DFT results

| formula | space group | system | functional | remark | result |
|---|---|---|---|---|---|
| orthorhombic germanium(II) oxide | No. 29 | arsenic substituting for germanium | HSE | - | transition level above valence band (+1/-1) 1.62 eV; transition level below conduction band (+1/-1) 1.09 eV; transition level above valence band (-1/-3) 1.67 eV; transition level below conduction band (-1/-3) 1.04 eV |
| rhombohedral BTO | No. 160 | nickel interstitial | r2SCAN with HSE06 band edges | further charges may be stable | transition level above valence band (+1/0) 3.82 eV |
| monoclinic IGZO | No. 10 | pair made of an indium vacancy defect and aluminum substituting for zinc, an ordered alloy | HSE | Al_Zn–v_In(+1) can rearrange into a lower defect; the host may rearrange around Al_Zn–v_In(+1); Al_Zn–v_In can rearrange into a lower defect | transition level above valence band (+1/-1) 1.11 eV; transition level below conduction band (+1/-1) 1.87 eV |
| MgCd2Se2S | Cmc21 | N on Se's site | r2SCAN+rVV10 with HSE06 band edges | further charges may be stable | transition level above valence band (0/-1) 0.63 eV; transition level below conduction band (0/-1) 1.84 eV |
| trigonal GeSi3O8 | No. 154 | nitrogen substituting for oxygen, site 6c at 0.06 0.85 0.56 | HSE | further charges may be stable | transition level above valence band (0/-1) 3.59 eV; transition level below conduction band (0/-1) 3.38 eV |
| La2ZnPdO6 | P21/c | Mg on La's site | r2SCAN with HSE06 band edges | - | transition level above valence band (+1/-1) 0.44 eV; transition level below conduction band (+1/-1) 2.50 eV |
| monoclinic BaSb2Se4 | No. 14 | barium vacancy defect, site 4e at 0.16 0.19 0.11 | HSE | - | transition level above valence band (+2/0) 0.13 eV; transition level below conduction band (+2/0) 1.51 eV; transition level above valence band (0/-2) 0.45 eV; transition level below conduction band (0/-2) 1.20 eV |
| monoclinic mercury(II) hydroxide nitrate | No. 14 | mercury self-interstitial | r2SCAN+rVV10 with HSE06 band edges | further charges may be stable | transition level above valence band (+2/0) 2.06 eV; transition level below conduction band (+2/0) 1.72 eV |
| triclinic AgZn3InS5 | No. 1 | fluorine substituting for sulfur, site 1a at 0.39 0.02 0.99 | r2SCAN with HSE06 band edges | further charges may be stable | transition level above valence band (+1/-1) 1.69 eV; transition level below conduction band (+1/-1) 0.72 eV |
| hexagonal NaBaPdH3 | No. 194 | sodium vacancy defect | HSE | further charges may be stable | transition level above valence band (+1/-1) 0.60 eV; transition level below conduction band (+1/-1) 1.74 eV |
| monoclinic Mg2Si2As3P | No. 5 | aluminum substituting for magnesium | HSE | - | transition level above valence band (+1/0) 1.79 eV; transition level below conduction band (+1/0) 0.04 eV |
| monoclinic Mg2CdSe3 | No. 9 | lithium substituting for cadmium | r2SCAN+rVV10 with HSE06 band edges | further charges may be stable | transition level above valence band (0/-1) 0.80 eV; transition level below conduction band (0/-1) 2.09 eV |